compound, symmetry, method, remark, result
PdO2, P-3m1, LDA, doubtful: it relaxed to a cell whose proportions differ from the given one's by over 8%, volume of the unit cell (3 atoms) 32.10 Å³; volume per atom 10.70 Å³
alpha-ThC2, C2/c, HSE, -, volume of the unit cell (Z = 4) 185.5 Å³
KTaWO6, Ima2, r²SCAN, -, unit-cell volume (36 atoms) 565.2 Å³
V2NbGe, "Ama2, orthorhombic", r2SCAN+D3(BJ), -, volume of the unit cell 229.2 Å³; number of atoms in the cell 16